Computed values

FeMn2CoAl2 (I4/mmm) | PBEsol | density of states N(E) averaged over approximately EF ± 0.4 eV 0.878 states/eV per atom | spin polarisation near the Fermi level 8.47 % | shear modulus (VRH average) 107.4 GPa | E_VRH 269.1 GPa | maximum phonon frequency at Γ (simulation cell) 378.4 cm^-1 | maximum local spin moment 2.311 Bohr magnetons
I4/m CsAgO(100) grown on R-3 Y6WO12(01-12) | r2SCAN+rVV10 | work of separation W_sep 1.45 J/m^2 | shortest distance across the interface 2.25 Å | interfacial dipole energy -0.816 eV
trigonal Au2Ag3Ca4 (P-3m1) | r²SCAN | volume-normalised absorption cross-section of a small spherical particle in water over 400–700 nm 38 μm²/μm³ | volume-normalised absorption cross-section of a small spherical particle in water over 700–1350 nm 4.7 μm²/μm³
trigonal SrGeTeO6 (P312), Sb incorporated on the Te sublattice | r2SCAN with HSE06 band edges (remark: further charges may be stable) | no. of unpaired e⁻ (charge 0) 1 | no. of unpaired e⁻ (charge -1) 0.00
rhombohedral Pu2BrCl4 (R-3m) | r2SCAN+rVV10 | μ0M 0.64 T | spin polarization at the Fermi level 100 %
monoclinic La2BaO4 (C2/c) | r²SCAN | convex hull distance ΔE_hull 68 meV atom⁻¹ | E_coh 6.40 eV/atom | D_calc 5.71 g/cc
body-centered cubic potassium metal, under biaxial strain of -2% in the (001) plane | HSE06 | density of states N(E) averaged over approximately EF ± 0.2 eV 0.652 states/eV per atom | average electron speed at the Fermi level 9.636 10⁵ m/s
monoclinic TiCu2S3 (C2/m) | r²SCAN | C44 21.9 GPa | C55 37.7 GPa | C66 24.2 GPa | C15 22.2 GPa | C25 14.4 GPa | C35 19.4 GPa
CuMnIn2Se4 (I-42m) | r2SCAN+rVV10 | bare plasma frequency ωpl 2.46 eV | √⟨v_F²⟩ 3.71 ×10⁵ m/s | product of resistivity and mean free path 34.5 ×10⁻¹⁶ Ω m² | ħω_p,min 2.37 eV | ωp,max 2.50 eV | ρ0λ along the best axis 32.4 ×10⁻¹⁶ Ω m²
MoS2 (P63/mmc), Ga migration by the interstitial mechanism, bulk 2H, charge +1 | r²SCAN (remark: r2SCAN's barrier changed by -0.12 eV from the smaller supercell to the larger, so it may not be converged in the cell's size) | migration barrier in the (0 0 1) plane 1.35 eV
Sc4RhGa2Al (R-3m) | r²SCAN | bare plasma frequency ωpl 3.44 eV | √⟨v_F²⟩ 4.63 ×10⁵ m/s | product of resistivity and mean free path 20.1 ×10⁻¹⁶ Ω m² | ħω_p,min 3.42 eV | ωp,max 3.47 eV | ρ0λ along the best axis 19.6 ×10⁻¹⁶ Ω m²
TaNi4Au (F-43m) | r²SCAN | Ni–Ni nearest-neighbor distance 2.36 Å | NN Ni–Au separation 2.76 Å | NN Ta–Ni separation 2.76 Å
KLiBaF4 (Cmcm) | r2SCAN with spin–orbit coupling | spin-splitting energy ΔE (VB) 0.00 meV | valence-band spin-splitting strength αv 0.00 eV Å | magnitude of the conduction-band spin splitting 0.00 meV | spin-splitting strength α in the conduction band 0.00 eV Å
Sb0.1Se0.9 glass | r2SCAN+rVV10 | material density 4.442 g/cc | elastic modulus 13.296 GPa | bond length averaged over all bonds 2.446 Å
monoclinic Ti5InS8 (C2/m) | r²SCAN | shear elastic modulus 39.2 GPa | Young's modulus E 97.6 GPa | ν 0.24 | D_calc 3.85 g/cc | bulk modulus −V(∂P/∂V) 62.9 GPa | elastic anisotropy (universal index) 0.36
Y3In5 (Cmcm) | r²SCAN | λep 0.38 | relative contribution of the three lowest phonon branches to λ 16 % | superconducting critical temperature Tc 0.11 K | anisotropic superconducting transition temperature 0.12 K | critical temperature Tc estimated with McMillan's equation 0.13 K | Tc^AD 0.13 K
orthorhombic Sn2In2CsBr7 (Imm2) | r2SCAN+rVV10 | convex hull distance ΔE_hull 75 meV atom⁻¹ | E_coh 2.92 eV/atom | D_calc 4.35 g/cc | ΔHf (incl. SOC) -0.962 eV/atom
Li(H2SeO3)(HSeO3) (Pc), holes | r2SCAN with spin–orbit coupling | thermoelectric power (TEP) at 900 K with doping of 1e+18 per cubic centimetre 776 μV K⁻¹ | thermoelectric power (TEP) at 900 K with doping of 1e+19 per cubic centimetre 578 μV K⁻¹ | thermoelectric power (TEP) at 900 K with doping of 1e+20 per cubic centimetre 379 μV K⁻¹ | thermoelectric power (TEP) at 900 K with doping of 1e+21 per cubic centimetre 184 μV K⁻¹
(NH4)2NaFeF6 (Fm-3m) | r2SCAN+U | bandgap pressure coefficient αP -11.2 meV/GPa | calculated dE_g/d ln V 0.49 eV | calculated direct band gap deformation potential ∂Eg,dir/∂ln V 0.49 eV | logarithmic volume derivative of the magnetic moment 0.00 | bulk modulus −V(∂P/∂V) 43.6 GPa
C8H10N2OS (P-1) | r2SCAN+rVV10 | bandgap pressure coefficient αP -107 meV/GPa | calculated dE_g/d ln V 1.40 eV | calculated direct band gap deformation potential ∂Eg,dir/∂ln V 1.29 eV | bulk modulus −V(∂P/∂V) 13.1 GPa
monoclinic MnMgGe2O6 (C2/c), for T = 600 K | r2SCAN+U | frequency ω at which the normalized cumulative κL reaches 50% 71 cm^-1 | frequency ω at which the normalized cumulative κL reaches 90% 220 cm^-1
TlSbTe2 (R3m) | r²SCAN | minimum optical phonon frequency ω_min at the Γ point (imaginary modes negative) 39.47 cm^-1
triclinic ordered In0.25Ga1.75O3 (P-1) | r²SCAN (remark: without LO-TO splitting) | top zone-centre optical mode 760 cm^-1
YSc4Ir5 (P4/mmm) | r²SCAN | ΔHf -1.05 eV/atom
orthorhombic ZnAu2AgCa2 (Ibam) | r²SCAN | DOS at EF with SOC 0.45 per eV per atom
rhombohedral NpCr3Na4S8 (R-3m) | r²SCAN | effective mass of holes in the a–b plane 18 m₀
hauerite (MnS2) (Pa-3) | optB86b-vdW | G_iso 106 GPa | orientation-averaged Young's modulus 256 GPa | polycrystalline Poisson's ratio ν 0.211 | single-crystal elastic constant C11 360 GPa | single-crystal elastic constant C12 41.5 GPa | single-crystal elastic constant C13 41.5 GPa
rock-salt HfC (Fm-3m) | r2SCAN with spin–orbit coupling (remark: The undoped crystal's own electrons and holes change the coefficient by 10 μV/K or more up to 10²¹ per cm³ at 300 K, up to 10²¹ at 600 K and up to 10²¹ at 900 K, and the second set's often at heavier doping and lower temperature too. Those values, of which some even have their sign reversed, hang on the overlap, and on giving electrons and holes the same relaxation time. r2SCAN can close a real gap. HSE06 gives these bands no gap) | intrinsic σ/τ at 300 K 240 ×10¹⁸ per Ω m s | intrinsic σ/τ at 600 K 240 ×10¹⁸ per Ω m s | intrinsic σ/τ at 900 K 250 ×10¹⁸ per Ω m s
La4Ni2Pd (Cc) | r²SCAN | La 5d electron count per atom (filled states) 2.3 | occupied La 5d band centre relative to EF -1.80 eV | La 4f electron count per atom (filled states) 0.2 | occupied La 4f band centre relative to EF -1.63 eV | Ni 3d electron count per atom (filled states) 8.8 | occupied Ni 3d band centre relative to EF -2.01 eV
orthorhombic IrZrSi (Pnma) | LDA (remark: doubtful: the average over energy may be far from the value at the Fermi level itself, and can even change the other way) | density of states N(E) averaged over approximately EF ± 0.4 eV 0.528 states/eV per atom
hexagonal Ga3Co2Ca (P6/mmm) | r²SCAN | logarithmic volume derivative of the magnetic moment 1.50 | bulk modulus −V(∂P/∂V) 98.1 GPa
LiPt2 (Fd-3m) | r²SCAN | C11 216 GPa | C12 117 GPa | C44 99.2 GPa